First-principles data

r²SCAN predicts that AuSb2P (Pmm2) has an E_above_hull of 101 meV/atom, a cohesion energy of 2.96 eV atom⁻¹, a DOS(E_F) of 0.29 per eV per atom, a Sommerfeld parameter γ from the bare DOS at E_F of 2.68 mJ/(mol K²), a calculated density of 8.49 g cm⁻³ and a SOC-corrected formation energy of 0.017 eV atom⁻¹.
r²SCAN gives Ga6V2Zr3 (Pmmn, no. 59) an E_above_hull of 15 meV/atom, a cohesion energy of 4.52 eV atom⁻¹, a DOS(E_F) of 0.40 per eV per atom, a Sommerfeld parameter γ from the bare DOS at E_F of 10.2 mJ/(mol K²) and a calculated density of 7.00 g cm⁻³.
r²SCAN gives Sr3CuAg2 (Pnma) an E_above_hull of 25 meV/atom, a cohesion energy of 2.70 eV atom⁻¹, a DOS(E_F) of 0.49 per eV per atom, a Sommerfeld parameter γ from the bare DOS at E_F of 6.96 mJ/(mol K²) and a calculated density of 4.85 g cm⁻³.
PBEsol+DMFT predicts that Al2CoCu (Imm2, no. 44) has a coefficient of the T-linear term in the electronic heat capacity of 4.432 mJ/(mol K²).
r²SCAN predicts that Ge2Mg3 (P43212, no. 96) has an E_above_hull of 184 meV/atom, a cohesion energy of 2.71 eV atom⁻¹, a DOS(E_F) of 0.25 per eV per atom, a Sommerfeld parameter γ from the bare DOS at E_F of 3.00 mJ/(mol K²) and a calculated density of 3.69 g cm⁻³.
r²SCAN gives Al2MnW (P4mm, no. 99) an E_above_hull of 142 meV/atom, a cohesion energy of 4.69 eV atom⁻¹, a DOS(E_F) of 0.25 per eV per atom, a Sommerfeld parameter γ from the bare DOS at E_F of 2.36 mJ/(mol K²), a calculated density of 8.94 g cm⁻³ and a SOC-corrected formation energy of -0.083 eV atom⁻¹.
r²SCAN gives Y2Sc2Ge2C (I4/mmm) an E_above_hull of 0.0 meV/atom, a cohesion energy of 5.53 eV atom⁻¹, a DOS(E_F) of 0.06 per eV per atom, a Sommerfeld parameter γ from the bare DOS at E_F of 0.91 mJ/(mol K²) and a calculated density of 4.86 g cm⁻³.
r²SCAN gives W0.79Ta0.21 metallic glass (remark: a learned potential made the glass; some cells are partly ordered) a vibrational entropy (300 K) of 4.65 k_B per atom and a zero-point energy (ZPE) of 24.9 meV/atom.
r2SCAN+U gives Bi2NiO8Os (P-1, no. 2) an E_above_hull of 55 meV/atom, a DOS(E_F) of 0.017 per eV per atom, a Sommerfeld parameter γ from the bare DOS at E_F of 0.5 mJ/(mol K²), a calculated density of 7.69 g cm⁻³ and a SOC-corrected formation energy of -1.119 eV atom⁻¹.
r²SCAN predicts that EuPt2Si2 (I4/mmm, no. 139) has an E_above_hull of 73 meV/atom, a cohesion energy of 5.57 eV atom⁻¹, a DOS(E_F) of 0.67 per eV per atom, a Sommerfeld parameter γ from the bare DOS at E_F of 7.95 mJ/(mol K²), a calculated density of 11.16 g cm⁻³ and a SOC-corrected formation energy of -0.985 eV atom⁻¹.
r²SCAN predicts that Ge3NiRhSc (I4/mmm, no. 139) has an E_above_hull of 33 meV/atom, a cohesion energy of 4.90 eV atom⁻¹, a DOS(E_F) of 0.37 per eV per atom, a Sommerfeld parameter γ from the bare DOS at E_F of 5.28 mJ/(mol K²) and a calculated density of 7.26 g cm⁻³.
PET-OMAD-S (machine-learned potential) gives CrMg2O8S (Amm2, no. 38) an average linear thermal expansion coefficient at 300 K of 14.04 ×10⁻⁶ K⁻¹, a Grüneisen constant γ at 300 K of 1.053, a C_p at 300 K of 206.5 J/(mol K) and a S(298.15 K) of 197.9 J/(mol K).
r²SCAN gives ilmenite-type magnesium metastannate (MgSnO3) (R-3, no. 148) an average linear thermal expansion coefficient at 300 K of 7.132 ×10⁻⁶ K⁻¹, a Grüneisen constant γ at 300 K of 1.255, a C_p at 300 K of 93.55 J/(mol K) and a S(298.15 K) of 79.85 J/(mol K).
r²SCAN predicts that BaO8P2Pt (C2/m, no. 12) has an entropy of lattice vibrations at 100 K of 64 J/(mol K), an entropy of lattice vibrations at 200 K of 146 J/(mol K), an entropy of lattice vibrations at 298 K of 216 J/(mol K), an entropy of lattice vibrations at 600 K of 378 J/(mol K) and an entropy of lattice vibrations at 1000 K of 517 J/(mol K).
PBEsol+DMFT gives a CCrNNb(11-20) slab (R3m, no. 160) (4.6 Å thick) a coefficient of the T-linear term in the electronic heat capacity of 12.476 mJ/(mol K²).
r²SCAN predicts that GaScTi (P4/nmm, no. 129) has an E_above_hull of 10 meV/atom, a cohesion energy of 4.36 eV atom⁻¹, a DOS(E_F) of 0.60 per eV per atom, a Sommerfeld parameter γ from the bare DOS at E_F of 4.23 mJ/(mol K²) and a calculated density of 4.71 g cm⁻³.
r²SCAN gives InGa2Al2Sb5 (Imm2) a lowest q = 0 optical phonon frequency ν_opt (minus sign if imaginary) of 41.95 cm^-1, an average linear thermal expansion coefficient at 300 K of 5.162 ×10⁻⁶ K⁻¹, a Grüneisen constant γ at 300 K of 0.629, a C_p at 300 K of 234.9 J/(mol K) and a S(298.15 K) of 370.6 J/(mol K).
PBEsol+DMFT gives KNiF2Cl2 (P4/mmm) a coefficient of the T-linear term in the electronic heat capacity of 29.184 mJ/(mol K²).
r²SCAN predicts that LaNi3Si (P4mm, no. 99) has an E_above_hull of 64 meV/atom, a cohesion energy of 5.01 eV atom⁻¹, a DOS(E_F) of 0.62 per eV per atom, a Sommerfeld parameter γ from the bare DOS at E_F of 7.35 mJ/(mol K²) and a calculated density of 7.23 g cm⁻³.
PBEsol+DMFT predicts that Rh3W (P63/mmc, no. 194) has a coefficient of the T-linear term in the electronic heat capacity of 7.940 mJ/(mol K²).
r2SCAN, harmonic predicts that PPt8Sr2 (Amm2, no. 38) has a r2SCAN phonon entropy S_ph(298 K) of 438 J/(mol K), a max. phonon frequency at q = 0 (r2SCAN, without NAC) of 442 cm^-1, a softest unstable phonon frequency calculated with the r2SCAN functional (negative, or 0 if there is none) of 0 cm^-1, a lowest Γ-point optical phonon frequency (r2SCAN, negative if imaginary) of 53 cm^-1, an avg. phonon freq. (DFT, r2SCAN) of 136 cm^-1 and a DFT-r2SCAN zero point energy of 25.2 meV/atom.
a learned potential, harmonic, at constant volume, without any electrons' part, on a structure that the potential relaxed and DFT didn't predicts that iridium dioxide (IrO2) (Pa-3, no. 205) has a harmonic heat capacity at 298 K by a learned potential of 50.7 J/(mol K). In experiments on IrO2 (P42/mnm), the heat capacity is 57.3 J/(mol K) (298 K).
r²SCAN predicts that Co2GaIn (P4/mmm, no. 123) has an E_above_hull of 121 meV/atom, a cohesion energy of 3.65 eV atom⁻¹, a DOS(E_F) of 0.43 per eV per atom, a Sommerfeld parameter γ from the bare DOS at E_F of 4.04 mJ/(mol K²) and a calculated density of 9.29 g cm⁻³.
PBEsol+DMFT predicts that Mo3VS3Se5 (P3m1) has a coefficient of the T-linear term in the electronic heat capacity of 14.86 mJ/(mol K²).